Calculated properties

Formula & Symmetry & Functional & Remark & Net magnetic moment [μB/formula unit] \\
\hline
BaSrCu4V4O16 & I-42d & r2SCAN+U & - & 0.00 \\
TiNi$_{5}$Pb$_{2}$ & I4/mmm & r2SCAN & - & 0.00 \\
Na$_{2}$SrTi$_{3}$Se$_{6}$ & C2/m & revTPSS & the magnetic order is undecided & 0.95 \\
HgIn$_{4}$Te$_{2}$Se & P2/m & r2SCAN+rVV10 & - & 0.00 \\
La$_{4}$Ni$_{3}$Rh & Pmm2 & r2SCAN & - & 0.00 \\
Cs$_{2}$NaNbF$_{6}$ & Fm$\bar{3}$m & r2SCAN & - & 0.00 \\
Co$_{2}$PtNi$_{6}$ & C2/m & HSE06 & - & 9.19 \\
Rb$_{2}$TcBr$_{6}$ & Fm$\bar{3}$m & r2SCAN+rVV10 & - & 0.00 \\
CaLa2MgAl2 & C2/m & r2SCAN & - & 0.00 \\
MgCu$_{4}$In & F$\bar{4}$3m & PBE & - & 0.00 \\
ZrSi2-type HfSi$_{2}$ & - & r2SCAN & - & 0.00 \\
Cu$_{24}$Al$_{7}$Sn & Fm$\bar{3}$m & PBEsol & - & 0.00 \\
KNa$_{5}$(O$_{2}$)$_{3}$ & Amm2 & r2SCAN & - & 0.00 \\
VNi$_{7}$ & Fm$\bar{3}$m & LDA & - & 0.87 \\
ScCrC$_{2}$ & P6$_{3}$/mmc & r2SCAN & - & 0.00 \\
La2Th2O4Te3 & I4/mmm & r2SCAN & - & 0.00 \\
Li$_{3}$UO$_{4}$ & Cmmm & PBEsol+U & another spin order may be lower & 1.00 \\
ErFe3(BO3)4 & R32 & r2SCAN+U & 4f moments left out & 0.00 \\
Ni$_{6}$AlSb & P4/mmm & r2SCAN & - & 0.00 \\
Tl$_{2}$Y$_{2}$PaSe$_{6}$ & C2/m & r2SCAN+rVV10 & - & 1.00 \\
Pt$_{5}$Cu & I4/mmm & PBEsol & - & 0.00 \\
Y$_{8}$MnFe$_{4}$Sc$_{2}$GaO$_{24}$ & I4$_{1}$ & r2SCAN & the magnetic order is undecided & 4.0 \\
L21 MnFe$_{2}$Si & - & r2SCAN & other calculations of this phase find no net moment & 3.0 \\
CuCrO4 & C2/c & r2SCAN & - & 0.00 \\
FeRu$_{3}$Pt$_{4}$ & I4/mmm & HSE06 & not the ground state & 8.50 \\
Na6P2O5S3 & P1 & r2SCAN+rVV10 & - & 0.00 \\
CsK$_{2}$ & P6$_{3}$/mmc & r2SCAN & - & 0.00 \\
LuVO$_{4}$ & Cmcm & HSE06 & - & 0.00 \\
brownmillerite Sr$_{2}$In$_{2}$O$_{5}$ & Ima2 & r2SCAN & - & 0.00 \\
Y$_{2}$Cr$_{3}$Ge$_{5}$ & C2/c & PBE & - & 0.00 \\
Zr2CoCuSn2 & I-42d & r2SCAN & - & 0.00 \\
PdSi$_{7}$O$_{16}$ & C2 & r2SCAN & the magnetic order is undecided & 2.00 \\